Simulation summary

Formula & Symmetry & Theory & Conventional cell volume [Å³] & Number of atoms in the cell \\
\hline
Mg2Y3In & P-3m1, No. 164 & WC & 156.5 & 6 \\